{"formula": "BiAsO3", "sg": "P21/c", "xc": "r²SCAN+D4", "unit-cell volume (Z = 4) [Å³]": 336.4}
{"formula": "TlCaVCl6", "sg": "P312", "xc": "r²SCAN+U+rVV10", "unit cell volume (Z = 1) [Å³]": 261.2}
{"formula": "CdSnP2 chalcopyrite", "xc": "PET-MAD-S 1.6 (machine-learned potential)", "unit cell volume (16 atoms) [Å³]": 408.6, "volume per atom [Å³]": 25.54}
{"formula": "CaPb2SnTe2S2", "sg": "P2/m", "xc": "PBEsol", "cell volume (8 atoms) [Å³]": 230.4, "volume per atom [Å³]": 28.80}
{"formula": "Sc6Pd7Al17", "sg": "Fm-3m", "xc": "r2SCAN", "cell volume V [Å³]": 1945, "number of atoms in the cell": 120}
{"formula": "Y2FeZnC", "sg": "P4/mmm", "xc": "HSE12s", "cell volume V (5 atoms) [Å³]": 88.66, "volume per atom [Å³]": 17.73}
{"formula": "YSc2N3", "sg": "P21/m", "xc": "PBEsol", "unit cell volume [Å³]": 146.4, "number of atoms in the cell": 12}
{"formula": "Ba6Sr4Mg2Ga2OsTa2W3O30", "sg": "P3m1", "xc": "r²SCAN+U", "conventional cell volume (50 atoms) [Å³]": 660.0}
{"formula": "Co5PdO8", "sg": "R-3m", "xc": "PBE+U", "unit cell volume (hexagonal axes, 42 atoms) [Å³]": 450.2, "volume per atom [Å³]": 10.72}
{"formula": "FeCoPt", "sg": "P63/mmc", "xc": "EAM (force field)", "volume of the conventional unit cell (6 atoms) [Å³]": 71.05}
{"formula": "Sn4GeTe4Se", "sg": "R3m", "xc": "r2SCAN", "unit-cell volume (hexagonal axes, 30 atoms) [Å³]": 927.3, "volume per atom [Å³]": 30.91}
{"formula": "Sc2TlO4F", "sg": "C2/m", "xc": "PBEsol", "conventional cell volume [Å³]": 181.1, "number of atoms in the cell": 16}
{"formula": "MoSSe", "sg": "Pnnm", "xc": "r²SCAN+D3(BJ)", "unit-cell volume (12 atoms) [Å³]": 230.5, "volume per atom [Å³]": 19.21}
{"formula": "Li2PbZnO4", "sg": "I-4", "xc": "r²SCAN+rVV10", "volume of the unit cell (Z = 2) [Å³]": 193.8}
{"formula": "PbCdSSe", "sg": "P63mc", "xc": "AM05", "volume of the conventional unit cell [Å³]": 254.3, "number of formula units Z": 2}
{"formula": "CrAlS3", "sg": "Cmc21", "xc": "rVV10", "volume of the conventional unit cell [Å³]": 393.2, "number of atoms in the cell": 20, "volume per atom [Å³]": 19.66}
{"formula": "PtAu4", "sg": "I4/m", "xc": "MS-B86bl", "volume of the unit cell [Å³]": 165.8, "number of formula units Z": 2}
{"formula": "LaAu", "sg": "Cmcm", "xc": "r²SCAN+rVV10", "unit cell volume (Z = 4) [Å³]": 217.8}
{"formula": "NaAl2S3I", "sg": "Cm", "xc": "r2SCAN", "volume of the conventional unit cell (14 atoms) [Å³]": 371.9}
{"formula": "RuCu3Al6", "sg": "P3m1", "xc": "PBEsol", "conventional cell volume [Å³]": 148.0, "number of formula units Z": 1}
{"formula": "ZnP2", "sg": "P63/mmc", "xc": "HISS+SOC", "unit cell volume (6 atoms) [Å³]": 93.90}
{"formula": "Ta8Mo", "sg": "I4/mmm", "xc": "SevenNet-l3i5 (machine-learned potential)", "unit-cell volume (18 atoms) [Å³]": 324.4}
{"formula": "ScCrFeCoO6", "sg": "R3", "xc": "PET-OMat-S (machine-learned potential)", "unit cell volume (hexagonal axes) [Å³]": 308.2, "number of formula units Z": 3, "volume per atom [Å³]": 10.27}
{"formula": "VRu", "sg": "P2/m", "xc": "r2SCAN", "unit cell volume [Å³]": 80.58, "number of atoms in the cell": 6}
{"formula": "SO2", "sg": "Aea2", "xc": "r²SCAN+D3(BJ)", "volume of the conventional unit cell [Å³]": 202.5, "number of atoms in the cell": 12, "volume per atom [Å³]": 16.87}
{"formula": "Rb2Bi(ClO4)5", "sg": "P-1", "xc": "r2SCAN", "unit cell volume (Z = 2) [Å³]": 869.7}
{"formula": "Sr2Ir", "sg": "Fm-3m", "xc": "PBEsol", "unit cell volume (Z = 4) [Å³]": 363.8}
{"formula": "LiNiGe", "sg": "P4/nmm", "xc": "r2SCAN", "cell volume [Å³]": 90.78, "number of atoms in the cell": 6, "volume per atom [Å³]": 15.13}
{"formula": "Zr2VC3", "sg": "P-3m1", "xc": "HSE06", "cell volume [Å³]": 68.45, "number of formula units Z": 1, "volume per atom [Å³]": 11.41}
{"formula": "TaNbP2", "sg": "Pc", "xc": "r2SCAN", "cell volume [Å³]": 126.7, "number of atoms in the cell": 8}
{"formula": "GdZnAsO", "sg": "P4/nmm", "xc": "PET-OMat-S (machine-learned potential)", "conventional cell volume [Å³]": 144.2, "number of formula units Z": 2, "volume per atom [Å³]": 18.02}
{"formula": "RbGaSeTe", "sg": "Fmmm", "xc": "PBEsol", "volume of the unit cell [Å³]": 973.5, "number of atoms in the cell": 32, "volume per atom [Å³]": 30.42}